We ran DFT (r2SCAN) on the copper vanadium telluride CuV2Te4 (Pm, no. 6) and found that its mean field temperature is 714 K, its Curie Weiss temperature is 712 K and its magnon bandwidth is 343 meV.

When the silver nickel scandium fluoride Ag2NiScF7 (Imm2, no. 44) is calculated with r²SCAN+U, the mean field temperature is 37 K, the Curie Weiss temperature is -37 K, the magnon bandwidth is 9.4 meV, the fastest magnon speed is 5.2 km/s and the slowest magnon speed is 0.89 km/s.